DFT results

| compound | symmetry | theory | result |
|---|---|---|---|
| Nb2Co3Ir3 | Fmmm | r2SCAN+rVV10 | unit cell volume (Z = 4) 426.3 Å³ |
| Pb4SnS3Se2 | I4/mmm | N12 | conventional cell volume (Z = 2) 538.6 Å³; volume per atom 26.93 Å³ |
| Sr5SnBr6 | C2/m | r2SCAN+rVV10 | unit cell volume 923.0 Å³; number of atoms in the cell 24 |
| Ba3Pd2Ga9 | Immm | DFT (r2SCAN) | unit cell volume (28 atoms) 640.6 Å³ |
| Cu2PbNP | P4/mmm | DFT-PBE | volume of the unit cell (Z = 1) 81.98 Å³ |
| Mg2Sc2Ag3Zn | P-4m2 | DFT-PBEsol | cell volume 145.0 Å³; number of formula units Z 1; volume per atom 18.13 Å³ |
| Ag3SO4F | P-43m | DFT-PBEsol | cell volume 121.5 Å³; number of atoms in the cell 9; volume per atom 13.50 Å³ |
| potarite (PdHg) | - | DFT (r2SCAN) | cell volume V (Z = 1) 35.06 Å³ |
| NbRh2Co | P4/mmm | hybrid DFT (HSE06) | unit cell volume (4 atoms) 53.61 Å³ |
| Cs2Se | Fdd2 | PET-OMAD-S (machine-learned potential) | unit cell volume 1092 Å³; number of atoms in the cell 24; volume per atom 45.49 Å³ |
| PdInSn | Cmmm | PET-MAD-S 1.6 (machine-learned potential) | unit cell volume 257.4 Å³; number of atoms in the cell 12; volume per atom 21.45 Å³ |
| TiTaC | P2_1/m | SevenNet-0 (machine-learned potential) | unit-cell volume 81.98 Å³; number of formula units Z 2 |